[GGA-PBE] Re2H (P-3m1, #164): crystal density = 19.61 g/cm^3, energy relative to competing phases = 20 meV atom⁻¹, atomization energy per atom = 5.96 eV/atom, Fermi-level density of states = 0.40 per eV per atom
[r²SCAN] Sc2Cr4Al3C3 (C2/m, #12): crystal density = 4.51 g/cm^3, atomization energy per atom = 5.04 eV/atom, Fermi-level density of states = 0.33 per eV per atom
[r²SCAN] NaMoSi2O6 (C2/c, #15): crystal density = 4.07 g/cm^3, atomization energy per atom = 5.90 eV/atom
[GGA-PBE] ScMgPd (P-62m, #189): crystal density = 4.99 g/cm^3, energy relative to competing phases = 7 meV atom⁻¹, atomization energy per atom = 3.72 eV/atom, Fermi-level density of states = 0.98 per eV per atom
[r²SCAN] Pb2WO5 (C2/m, #12): crystal density = 7.98 g/cm^3, energy relative to competing phases = 3 meV atom⁻¹, atomization energy per atom = 5.35 eV/atom
[r²SCAN] LuZnAlGe2 (P-3m1, #164): crystal density = 6.94 g/cm^3, atomization energy per atom = 3.85 eV/atom, Fermi-level density of states = 0.14 per eV per atom
[r²SCAN] Ag(AsF6)F (P2_1/m, #11): crystal density = 3.93 g/cm^3, energy relative to competing phases = -14 meV atom⁻¹, atomization energy per atom = 3.29 eV/atom
[r²SCAN] HfFe5 (R-3m, #166): crystal density = 9.44 g/cm^3, energy relative to competing phases = 41 meV atom⁻¹, atomization energy per atom = 5.04 eV/atom, Fermi-level density of states = 0.46 per eV per atom
[r2SCAN+D4] H4POI (Cm): crystal density = 2.47 g/cm^3, energy relative to competing phases = 133 meV atom⁻¹
[GGA-PBEsol] Ca3PbTe4 (Pm-3m, #221): crystal density = 5.426 g/cm^3, ⟨dNN⟩ = 3.176 Å, a-axis length = 6.353 Å, average distance between Ca and its 6 nearest neighbours = 3.176 Å, average distance between Pb and its 6 nearest neighbours = 3.176 Å
[rev-vdW-DF2] PtAu2Br6 (P-31m, #162): crystal density = 7.66 g/cm^3, Fermi-level density of states = 0.07 per eV per atom
[r2SCAN+rVV10] NaH2F3 (P-1, #2): crystal density = 2.29 g/cm^3, atomization energy per atom = 3.58 eV/atom
[r²SCAN] CuAl6 (Cmcm, #63): crystal density = 3.41 g/cm^3, energy relative to competing phases = 104 meV atom⁻¹, atomization energy per atom = 3.62 eV/atom, Fermi-level density of states = 0.38 per eV per atom
[r2SCAN+rVV10] CsFeSe2 (C2/c, #15): crystal density = 4.53 g/cm^3, energy relative to competing phases = -65 meV atom⁻¹, atomization energy per atom = 3.75 eV/atom
[r²SCAN] rock-salt TaC (Fm-3m): crystal density = 14.43 g/cm^3, energy relative to competing phases = -32 meV atom⁻¹, atomization energy per atom = 8.47 eV/atom, Fermi-level density of states = 0.30 per eV per atom [observed: density 14.5 g/cm³ (fcc), cohesive energy 1635 kJ/mol, or 8.473 eV per atom (B1)]
[r2SCAN+rVV10] rock-salt AgBr (Fm-3m, #225): crystal density = 6.61 g/cm^3, energy relative to competing phases = -53 meV atom⁻¹, atomization energy per atom = 2.76 eV/atom [observed: density 6.473 g/cm³ (rock-salt), cohesive energy 118.7 kcal/mol (298 K)]
[r2SCAN+D4] SbAsTe2Se (R3m, #160): crystal density = 6.07 g/cm^3, energy relative to competing phases = 14 meV atom⁻¹
[r²SCAN] CaPd3P (Aea2, #41): crystal density = 7.27 g/cm^3, energy relative to competing phases = -13 meV atom⁻¹, atomization energy per atom = 4.41 eV/atom, Fermi-level density of states = 0.29 per eV per atom
[r²SCAN] MnS (P63/mmc): crystal density = 4.24 g/cm^3, atomization energy per atom = 4.18 eV/atom [observed: MnS (Fm-3m): density 3990 kg/m³ (298 K); MnS (phase not stated): cohesive energy 185 kcal/mol (four-coordinate structure)]
[r2SCAN+U] CsVF3 (P63/mmc): crystal density = 4.35 g/cm^3, energy relative to competing phases = 26 meV atom⁻¹
[r²SCAN] Th2Si(P2O7)3 (P-1, #2): crystal density = 3.93 g/cm^3, energy relative to competing phases = 43 meV atom⁻¹, atomization energy per atom = 6.00 eV/atom
[r²SCAN] Li2TiO3 (Immm, #71): crystal density = 3.56 g/cm^3, atomization energy per atom = 5.58 eV/atom [observed: Li2TiO3 (C2/c): density 3.42 g/cm³]
[r²SCAN] Au2ScInS4 (P2/m, #10): crystal density = 6.03 g/cm^3, energy relative to competing phases = 28 meV atom⁻¹
[r²SCAN] BaPd2P2 (P4/mmm, #123): crystal density = 6.53 g/cm^3, energy relative to competing phases = -6 meV atom⁻¹, atomization energy per atom = 4.31 eV/atom, Fermi-level density of states = 0.20 per eV per atom